{"compound": "titanium zirconium vanadium germanide Ti2ZrVGe2", "space_group": "P-4m2, no. 115", "system": "ε_biax = -0.5% in the (001) plane", "method": "HSE06", "frequency of the lowest Γ-point optical mode (negative values denote imaginary frequencies) [cm⁻¹]": 116.8}
{"compound": "InO6PtTe", "space_group": "P42nm, no. 102", "method": "r2SCAN", "imaginary part of the interband dielectric function at 3 eV": 3.9, "imaginary part of the interband dielectric function at 5 eV": 4.2}
{"compound": "scandium carbide Sc2C", "space_group": "P-3m1, no. 164", "system": "T = 300 K", "method": "r2SCAN", "median group speed of heat-carrying modes in the direction of poorest heat conduction [km/s]": 4.4, "median heat-carrier lifetime in the least thermally conductive direction [ps]": 36}
{"compound": "MnPt3Zn", "space_group": "C2/c", "method": "r2SCAN", "Mn 3d PDOS at EF (states/eV/Mn atom)": 0.25, "Pt 5d PDOS at EF (states/eV/Pt atom)": 0.46, "Zn 3d PDOS at EF (states/eV/Zn atom)": 0.009}
{"compound": "α-GaO(OH)", "space_group": "Pnma", "method": "HSE06", "min[E_CB2(k) − E_CB1(k)] for k near the CBM (HSE06, up to 5 eV) [eV]": 2.29}
{"compound": "intermetallic LuNb2Al4", "space_group": "I4/mmm, no. 139", "system": "ε_biax = +2% in the (001) plane", "method": "optB88-vdW", "DOS within ~0.2 eV of EF [states/eV per atom]": 0.539}
{"compound": "Na4UMo4O16", "space_group": "I41/a", "method": "r²SCAN+U", "vibrational Helmholtz energy A_vib at 50 K [meV/atom]": 66, "vibrational Helmholtz energy A_vib at 100 K [meV/atom]": 63, "vibrational Helmholtz energy A_vib at 200 K [meV/atom]": 51, "vibrational Helmholtz energy A_vib at 298 K [meV/atom]": 32, "vibrational Helmholtz energy A_vib at 600 K [meV/atom]": -65, "vibrational Helmholtz energy A_vib at 1000 K [meV/atom]": -248}
{"compound": "intermetallic Ni3Rh7", "space_group": "P-1, no. 2", "method": "r2SCAN", "per-atom electron population of the occupied Ni(3d) states": 8.7, "Ni 3d-band center vs. EF (occupied states) [eV]": -2.15, "per-atom electron population of the occupied Rh(4d) states": 8.2, "Rh 4d-band center vs. EF (occupied states) [eV]": -3.09}
{"compound": "CHf6Li2N6O", "space_group": "Fm-3m, no. 225", "method": "r²SCAN, from the optical spectrum", "plasma frequency of the conduction electrons [eV]": 5.14}
{"compound": "BaCu4O16SrV4", "space_group": "I-42d, no. 122", "method": "r2SCAN", "cell volume per atom [Å³ per atom]": 13}
{"compound": "La2AgAlTe5", "space_group": "Cmc21", "method": "r²SCAN+rVV10", "mean atoms-in-molecules (AIM) charge on Ag [e]": 0.22, "mean atoms-in-molecules (AIM) charge on La [e]": 1.72, "mean atoms-in-molecules (AIM) charge on Al [e]": 1.97, "mean atoms-in-molecules (AIM) charge on Te [e]": -1.13}
{"compound": "CsFe4HC13O13", "space_group": "Cc, no. 9", "method": "r²SCAN+rVV10", "formation enthalpy [eV atom⁻¹]": -0.7}
{"compound": "H4Ni5O12V2", "space_group": "C2/m, no. 12", "method": "r²SCAN+U", "net magnetic moment μ [Bohr magnetons per atom]": 0.3}
{"compound": "manganese aluminum chromium selenide Mn2AlCr3Se8", "space_group": "R-3m, no. 166", "system": "T = 300 K", "method": "r2SCAN", "intragranular κ_lat along the a axis (grain size 100 nm) [W/m-K]": 4.8, "intragrain lattice thermal conductivity along b for a grain size of 100 nm [W/m-K]": 4.8, "intragrain lattice thermal conductivity along c for a grain size of 100 nm [W/m-K]": 4.7}
{"compound": "ordered Mg0.5Hg0.5S", "space_group": "Cm, no. 8", "method": "r2SCAN", "vibrational Helmholtz energy A_vib at 50 K [meV/atom]": 35, "vibrational Helmholtz energy A_vib at 100 K [meV/atom]": 29, "vibrational Helmholtz energy A_vib at 200 K [meV/atom]": 8, "vibrational Helmholtz energy A_vib at 298 K [meV/atom]": -24, "vibrational Helmholtz energy A_vib at 600 K [meV/atom]": -162, "vibrational Helmholtz energy A_vib at 1000 K [meV/atom]": -404}
{"compound": "rubidium neptunium ruthenium oxide Rb2NpRu3O12", "space_group": "P2, no. 3", "method": "r2SCAN", "cell volume per atom [Å³ per atom]": 15}